Ag2MoO2F4 in C2/m, #12 | r2SCAN with spin–orbit coupling | valence spin splitting 0.00 meV | valence spin splitting coefficient α 0.00 eV Å | conduction spin splitting 0.00 meV | conduction spin splitting coefficient α 0.00 eV Å